Crystal & Symmetry & System & Method & Result \\
\hline
MoNb$_2$B$_2$C$_2$ & R$\bar{3}$m, No. 166 & - & rev-vdW-DF2 & magnetic moment per atom 0.00 μB/atom \\
strontium vanadium nitride (Sr$_2$VN$_3$) & C2/c, No. 15 & n-type conduction & HSE06 with spin–orbit coupling & thermopower at 300 K for a doping level of 1e+18 cm⁻³ -508 μV K⁻¹; thermopower at 300 K for a doping level of 1e+19 cm⁻³ -312 μV K⁻¹; thermopower at 300 K for a doping level of 1e+20 cm⁻³ -136 μV K⁻¹; thermopower at 300 K for a doping level of 1e+21 cm⁻³ -40 μV K⁻¹ \\